DFT results

At the DFT-PBEsol level, orthorhombic MoTiN in Fdd2 shows a cell volume (Z = 8) of 283.5 Å³.

At the DFT-PBE level, cubic strontium stannate in Pm-3m shows a cell volume (Z = 1) of 69.53 Å³.

At the DFT-r2SCAN level, monoclinic ZnLiBO3 in Cc shows a cell volume of 234.7 Å³ and a number of formula units Z of 4.

According to SevenNet-0 (machine-learned potential), tetragonal GeBiSbTe4 in I-4m2 has a cell volume of 472.4 Å³ and a number of atoms in the cell of 14.

According to DFT-r2SCAN, orthorhombic BiCaK in Pnma has a cell volume (Z = 4) of 455.3 Å³ and a volume per atom of 37.94 Å³.

At the rev-vdW-DF2 level, Nb3SnS8 in P-4m2 shows a cell volume (Z = 1) of 239.9 Å³ and a volume per atom of 19.99 Å³.

According to DFT-r2SCAN, trigonal Zn3Cd2MgTe6 in P3m1 has a cell volume of 379.2 Å³ and a number of formula units Z of 1.

At the r2SCAN+rVV10 level, triclinic Te3S5 in P-1 shows a cell volume (Z = 2) of 479.8 Å³ and a volume per atom of 29.99 Å³.

According to DFT-PBEsol, L12 ScIr3 in Pm-3m has a cell volume (4 atoms) of 59.14 Å³.

According to DFT-r2SCAN, cubic Ni3ZnS4 in P-43m has a cell volume (Z = 1) of 132.8 Å³.

According to DFT-r2SCAN, trigonal MgCu2S2 in P-3m1 has a cell volume of 77.00 Å³, a number of atoms in the cell of 5 and a volume per atom of 15.40 Å³.

According to SevenNet-l3i5 (machine-learned potential), tetragonal Ba6SiGeO10 in I-42m has a cell volume (36 atoms) of 637.7 Å³.

According to r2SCAN+rVV10, tetragonal Sc2Ba3F12 in P4/mbm has a cell volume (Z = 2) of 493.0 Å³.

At the DFT-PBEsol level, rhombohedral OsTaLi2O6 in R3 shows a cell volume (hexagonal axes) of 309.7 Å³ and a number of formula units Z of 3.

According to DFT-r2SCAN, CsSrI3 in Pnma has a cell volume of 1009 Å³, a number of formula units Z of 4 and a volume per atom of 50.47 Å³.

According to PW91, LuIn3 in Pm-3m has a cell volume of 98.17 Å³ and a number of formula units Z of 1.

At the DFT-PBEsol level, rhombohedral Al4As3Sb in R3m shows a cell volume (hexagonal axes) of 584.3 Å³ and a number of formula units Z of 3.

At the DFT-r2SCAN level, tetragonal Al4ZnNi2Hf in I4/mmm shows a cell volume of 227.0 Å³ and a number of formula units Z of 2.

According to PET-OMAD-S+D3(BJ) (machine-learned potential), NaAg2Cl3 in I4/mmm has a cell volume of 236.5 Å³ and a number of atoms in the cell of 12.

At the DFT-PBEsol level, monoclinic Al2Ca6O in C2/m shows a cell volume (18 atoms) of 466.8 Å³.

According to r2SCAN+rVV10, monoclinic Pd3TeSe5 in P21 has a cell volume (18 atoms) of 411.3 Å³.

According to DFT-r2SCAN, MgSnB4 in P6/mmm has a cell volume (6 atoms) of 67.29 Å³ and a volume per atom of 11.22 Å³.

According to rev-vdW-DF2, tetragonal IrCoLuGe2 in I-4m2 has a cell volume (Z = 2) of 164.6 Å³.

At the r2SCAN+rVV10 level, hcp Au in P63/mmc shows a cell volume of 34.50 Å³ and a number of atoms in the cell of 2.